DFT results

Calculations on tetragonal AlCo2Sb [P4/mmm] with DFT (r2SCAN) yield a unit cell volume (Z = 2) of 135.6 Å³ and a volume per atom of 16.95 Å³.
Calculations on monoclinic AcCs2LaS3Se [Pm] with DFT (r2SCAN) yield a unit cell volume of 280.0 Å³ and a number of formula units Z of 1.
With BEEF-vdW, we obtain for hexagonal MoN6V5 [P-62m] a unit cell volume (12 atoms) of 107.1 Å³ and a volume per atom of 8.929 Å³.
With DFT (r2SCAN), we obtain for trigonal Sn2Sr [P-3m1] a unit cell volume (Z = 1) of 99.45 Å³.
With DFT-PBEsol, we obtain for rhombohedral Au3Bi2Na2Rb [R-3m] a unit cell volume (hexagonal axes) of 649.0 Å³, a number of formula units Z of 3 and a volume per atom of 27.04 Å³.
With PET-OMat-S (machine-learned potential), we obtain for trigonal CNTaTi [P3m1] a unit cell volume of 43.89 Å³ and a number of formula units Z of 1.
Calculations on rock-salt aluminum nitride with PET-OMat-S (machine-learned potential) yield a unit cell volume of 67.33 Å³ and a number of atoms in the cell of 8.
Calculations on orthorhombic B3NTi3 [Cmcm] with PET-MAD-S 1.6 (machine-learned potential) yield a unit cell volume of 263.8 Å³ and a number of atoms in the cell of 28.
Calculations on tetragonal NbSe4 [P4/mcc] with SG4 yield a unit cell volume (Z = 2) of 217.8 Å³ and a volume per atom of 21.78 Å³.
Calculations on γ''-NbNi3 with r2SCAN+rVV10 yield a unit cell volume of 95.52 Å³ and a number of atoms in the cell of 8.
With hybrid DFT (HSE06), we obtain for monoclinic lanthanum magnesium titanate (La2MgTiO6) [P21/c] a unit cell volume of 243.0 Å³, a number of atoms in the cell of 20 and a volume per atom of 12.15 Å³.
With DFT-PBE, we obtain for hcp Ag [P63/mmc] a unit cell volume (2 atoms) of 35.58 Å³.
With r2SCAN+D3(BJ), we obtain for monoclinic S5Se3Sn2TaTi [Pm] a unit cell volume of 275.5 Å³ and a number of formula units Z of 1.
Calculations on orthorhombic MoPt5 [Cmmm] with DFT (r2SCAN) yield a unit cell volume (Z = 2) of 183.2 Å³ and a volume per atom of 15.27 Å³.
Calculations on MgTiO3 [R3m] with DFT-PBEsol yield a unit cell volume (hexagonal axes) of 173.9 Å³ and a number of atoms in the cell of 15.
Calculations on 1T-tin diselenide [P-3m1] with DFT (LDA) yield a unit cell volume of 74.08 Å³, a number of atoms in the cell of 3 and a volume per atom of 24.69 Å³.
Calculations on trigonal Bi2La3S [P-3m1] with MACE-MPA-0 (machine-learned potential) yield a unit cell volume (Z = 1) of 196.3 Å³.
With hybrid DFT (HSE06), we obtain for rhombohedral Ge2In3Sb3Sn [R3] a unit cell volume (hexagonal axes, Z = 3) of 736.0 Å³.
Calculations on scheelite lutetium niobate [I41/a] with BEEF-vdW yield a unit cell volume of 297.9 Å³ and a number of formula units Z of 4.
Calculations on Heusler GeMnRh2 [Fm-3m] with DFT-PBEsol yield a unit cell volume of 215.5 Å³ and a number of atoms in the cell of 16.
Calculations on RuPdAs [P4/nmm] with HISS yield a unit cell volume (6 atoms) of 92.94 Å³.
Calculations on rhombohedral Co2NiV [R-3m] with DFT (r2SCAN) (remark: doubtful) yield a unit cell volume (hexagonal axes) of 391.8 Å³ and a number of atoms in the cell of 36.
Calculations on tetragonal Ge4In2Ir4Sr [I-42m] with DFT (r2SCAN) yield a unit cell volume (Z = 2) of 423.1 Å³ and a volume per atom of 19.23 Å³.
Calculations on hexagonal titanium arsenide (TiAs) [P63/mmc] with DFT (r2SCAN) yield a unit cell volume of 138.2 Å³ and a number of formula units Z of 4.